Hg3 Pb7 S10 [#160] by r2SCAN+rVV10 → theoretical band gap Eg 0.2 eV
C2HN3 [#36] by HSE06 → theoretical band gap Eg 6.1 eV
Ce2 Cr1 N6 Re1 [#107] by r2SCAN → theoretical band gap Eg 0.0 eV
Co1 Cu2(100) surface [#12], 6.1 Å slab by PBEsol → theoretical band gap Eg 0.0 eV